Calculated properties

formula & symmetry & case & method & remark & result \\
\hline
orthorhombic Mn$_2$Cs$_2$Cl$_7$ & Cmmm & - & hybrid DFT (HSE06) & - & calculated energy gap 0.00 eV \\
cubic Ta$_3$CrSr$_4$O$_{12}$ & Im$\bar{3}$m & - & r²SCAN+U & - & zz component of the Sr electric-field-gradient tensor in its principal axis system -2.08 ×10²¹ V/m²; quadrupole asymmetry parameter for strontium 0.00; magnitude of C$_Q$(Sr) 15.4 MHz; highest Sr NQR frequency 2.56 MHz; zz component of the Cr electric-field-gradient tensor in its principal axis system 0.00 ×10²¹ V/m²; zz component of the Ta electric-field-gradient tensor in its principal axis system -1.78 ×10²¹ V/m² \\
ilmenite-type ZnSnO3 & R-3 & Ni on Sn's site & r²SCAN with HSE06 band edges & further charges may be stable & zero-phonon transition energy for hole capture by the q = -1 defect 2.48 eV; E$_{rel}$ (h⁺ capture at q = -1) 0.86 eV; average vibrational quantum for hole capture by a center of charge -1 49 meV; S (Huang–Rhys, lower bound) for h⁺ capture at q = -1 17.7; classical NMP hole-capture barrier (initial charge state -1) 0.76 eV; vertical emission energy for radiative hole capture by the -1 state 1.62 eV \\
hexagonal Ca$_3$As$_2$P & P$\bar{6}$2m & - & SevenNet-0 (machine-learned potential) & - & formation energy from the elements -1.10 eV atom⁻¹ \\